r2SCAN meta-GGA gives hexagonal BaSn3 (space group P6_3/mmc) a phonon entropy Sph(50 K) of 42.8 J/(mol K), a phonon entropy Sph(100 K) of 97.2 J/(mol K), a phonon entropy Sph(200 K) of 162.0 J/(mol K), a phonon entropy Sph(298 K) of 200.8 J/(mol K), a phonon entropy Sph(600 K) of 270.0 J/(mol K) and a phonon entropy Sph(1000 K) of 320.8 J/(mol K). Experimentally, it has a standard entropy of 188 J/(mol K) (298 K).
r2SCAN meta-GGA predicts that monoclinic silver arsenate (Ag3AsO4) (space group C2/c) has a phonon entropy Sph(50 K) of 42.4 J/(mol K), a phonon entropy Sph(100 K) of 98.4 J/(mol K), a phonon entropy Sph(200 K) of 182.4 J/(mol K), a phonon entropy Sph(298 K) of 243.2 J/(mol K), a phonon entropy Sph(600 K) of 366.4 J/(mol K) and a phonon entropy Sph(1000 K) of 464.8 J/(mol K). When Ag3AsO4 (P-43n) is measured, the standard entropy is 275.8 J/(mol K) (298 K).
r2SCAN meta-GGA gives monoclinic gallium niobate (GaNbO4) (space group C2/m) a phonon entropy Sph(50 K) of 4.2 J/(mol K), a phonon entropy Sph(100 K) of 22.2 J/(mol K), a phonon entropy Sph(200 K) of 66.6 J/(mol K), a phonon entropy Sph(298 K) of 106.8 J/(mol K), a phonon entropy Sph(600 K) of 194.4 J/(mol K) and a phonon entropy Sph(1000 K) of 266.4 J/(mol K).
r2SCAN meta-GGA gives Pt5Al3 (space group Pbam) a phonon entropy Sph(50 K) of 37.6 J/(mol K), a phonon entropy Sph(100 K) of 104.8 J/(mol K), a phonon entropy Sph(200 K) of 210.4 J/(mol K), a phonon entropy Sph(298 K) of 281.6 J/(mol K), a phonon entropy Sph(600 K) of 416.0 J/(mol K) and a phonon entropy Sph(1000 K) of 516.8 J/(mol K).
r2SCAN meta-GGA gives orthorhombic Mn5Ge2 (space group Ibam) a phonon entropy Sph(50 K) of 19.6 J/(mol K), a phonon entropy Sph(100 K) of 72.8 J/(mol K), a phonon entropy Sph(200 K) of 166.6 J/(mol K), a phonon entropy Sph(298 K) of 230.3 J/(mol K), a phonon entropy Sph(600 K) of 348.6 J/(mol K) and a phonon entropy Sph(1000 K) of 436.8 J/(mol K).
r2SCAN meta-GGA gives cubic MnCr2Se2S2 (space group F-43m) a phonon entropy Sph(50 K) of 14.0 J/(mol K), a phonon entropy Sph(100 K) of 55.3 J/(mol K), a phonon entropy Sph(200 K) of 137.2 J/(mol K), a phonon entropy Sph(298 K) of 198.1 J/(mol K), a phonon entropy Sph(600 K) of 314.3 J/(mol K) and a phonon entropy Sph(1000 K) of 401.8 J/(mol K).
r2SCAN+rVV10 predicts that orthorhombic Ba2YScS5 (space group Cmc2_1) has a phonon entropy Sph(50 K) of 30.6 J/(mol K), a phonon entropy Sph(100 K) of 98.1 J/(mol K), a phonon entropy Sph(200 K) of 212.4 J/(mol K), a phonon entropy Sph(298 K) of 292.5 J/(mol K), a phonon entropy Sph(600 K) of 443.7 J/(mol K) and a phonon entropy Sph(1000 K) of 556.2 J/(mol K).
r2SCAN meta-GGA gives La3ONSe2 (space group C2/m) a phonon entropy Sph(50 K) of 28.0 J/(mol K), a phonon entropy Sph(100 K) of 83.3 J/(mol K), a phonon entropy Sph(200 K) of 170.8 J/(mol K), a phonon entropy Sph(298 K) of 231.7 J/(mol K), a phonon entropy Sph(600 K) of 347.2 J/(mol K) and a phonon entropy Sph(1000 K) of 435.4 J/(mol K).
r2SCAN meta-GGA predicts that monoclinic LiAg3Ir2O6 (space group C2/m) has a phonon entropy Sph(50 K) of 35 J/(mol K), a phonon entropy Sph(100 K) of 97 J/(mol K), a phonon entropy Sph(200 K) of 209 J/(mol K), a phonon entropy Sph(298 K) of 298 J/(mol K), a phonon entropy Sph(600 K) of 484 J/(mol K) and a phonon entropy Sph(1000 K) of 631 J/(mol K).
r2SCAN+rVV10 predicts that orthorhombic lead cyanamide (PbCN2) (space group Pnma) has a phonon entropy Sph(50 K) of 16.8 J/(mol K), a phonon entropy Sph(100 K) of 40.8 J/(mol K), a phonon entropy Sph(200 K) of 77.6 J/(mol K), a phonon entropy Sph(298 K) of 104.0 J/(mol K), a phonon entropy Sph(600 K) of 158.8 J/(mol K) and a phonon entropy Sph(1000 K) of 204.0 J/(mol K).
r2SCAN meta-GGA gives cubic KEuIrH6 (space group F-43m) a phonon entropy Sph(50 K) of 21.6 J/(mol K), a phonon entropy Sph(100 K) of 56.7 J/(mol K), a phonon entropy Sph(200 K) of 107.1 J/(mol K), a phonon entropy Sph(298 K) of 146.7 J/(mol K), a phonon entropy Sph(600 K) of 242.1 J/(mol K) and a phonon entropy Sph(1000 K) of 333.0 J/(mol K).
r2SCAN meta-GGA predicts that Gd2Hf2O7 (space group Fd-3m) has a phonon entropy Sph(50 K) of 29 J/(mol K), a phonon entropy Sph(100 K) of 82 J/(mol K), a phonon entropy Sph(200 K) of 183 J/(mol K), a phonon entropy Sph(298 K) of 263 J/(mol K), a phonon entropy Sph(600 K) of 431 J/(mol K) and a phonon entropy Sph(1000 K) of 565 J/(mol K).
r2SCAN+rVV10 gives CuPt-ordered InGaAs2 (space group R3m) a phonon entropy Sph(50 K) of 21.2 J/(mol K), a phonon entropy Sph(100 K) of 54.0 J/(mol K), a phonon entropy Sph(200 K) of 107.2 J/(mol K), a phonon entropy Sph(298 K) of 143.6 J/(mol K), a phonon entropy Sph(600 K) of 211.2 J/(mol K) and a phonon entropy Sph(1000 K) of 261.6 J/(mol K).
r2SCAN meta-GGA predicts that orthorhombic Gd2SiO4Te (space group Pbcm) has a phonon entropy Sph(50 K) of 20.0 J/(mol K), a phonon entropy Sph(100 K) of 61.6 J/(mol K), a phonon entropy Sph(200 K) of 134.4 J/(mol K), a phonon entropy Sph(298 K) of 191.2 J/(mol K), a phonon entropy Sph(600 K) of 310.4 J/(mol K) and a phonon entropy Sph(1000 K) of 406.4 J/(mol K).
r2SCAN+rVV10 predicts that tetragonal rhenium nitride tetrachloride (ReNCl4) (space group I4) has a phonon entropy Sph(50 K) of 28.2 J/(mol K), a phonon entropy Sph(100 K) of 69.6 J/(mol K), a phonon entropy Sph(200 K) of 136.8 J/(mol K), a phonon entropy Sph(298 K) of 185.4 J/(mol K), a phonon entropy Sph(600 K) of 280.8 J/(mol K) and a phonon entropy Sph(1000 K) of 355.2 J/(mol K).
r2SCAN meta-GGA gives monoclinic Bi(SO4)F (space group C2/m) a phonon entropy Sph(50 K) of 23.1 J/(mol K), a phonon entropy Sph(100 K) of 59.5 J/(mol K), a phonon entropy Sph(200 K) of 119.0 J/(mol K), a phonon entropy Sph(298 K) of 163.8 J/(mol K), a phonon entropy Sph(600 K) of 261.8 J/(mol K) and a phonon entropy Sph(1000 K) of 343.7 J/(mol K).